RhZn (Pm-3m) by DFT-r2SCAN → reflectivity at 450 nm 50 %, reflectivity at 550 nm 45 %, reflectivity at 633 nm 43 %, reflectivity at 650 nm 45 %
tetragonal Sc-Ni-Pt compound Sc2NiPt (#123) by DFT-r2SCAN → reflectivity at 450 nm 31 %, reflectivity at 550 nm 39 %, reflectivity at 633 nm 51 %, reflectivity at 650 nm 53 %
TiWC2 (R-3m) by DFT-r2SCAN → reflectivity at 450 nm 38 %, reflectivity at 550 nm 40 %, reflectivity at 633 nm 47 %, reflectivity at 650 nm 50 %
TiCuAl2 (P4/mmm) by DFT-r2SCAN → reflectivity at 450 nm 44 %, reflectivity at 550 nm 48 %, reflectivity at 633 nm 45 %, reflectivity at 650 nm 45 %
tetragonal Ag-Zn-Al compound Ag4Zn3Al (#123) by DFT-r2SCAN → reflectivity at 450 nm 67 %, reflectivity at 550 nm 67 %, reflectivity at 633 nm 68 %, reflectivity at 650 nm 68 %
tetragonal Au-Zn-Bi compound Au5Zn4Bi (#123) by DFT-r2SCAN → reflectivity at 450 nm 77 %, reflectivity at 550 nm 76 %, reflectivity at 633 nm 76 %, reflectivity at 650 nm 75 %
tetragonal Ag4TeS4 (#87) by DFT-r2SCAN → reflectivity at 450 nm 27 %, reflectivity at 550 nm 24 %, reflectivity at 633 nm 25 %, reflectivity at 650 nm 27 %
tetragonal magnesium copper tin phosphide (MgCuSn2P4) (#82) by DFT-r2SCAN → reflectivity at 450 nm 32 %, reflectivity at 550 nm 34 %, reflectivity at 633 nm 28 %, reflectivity at 650 nm 26 %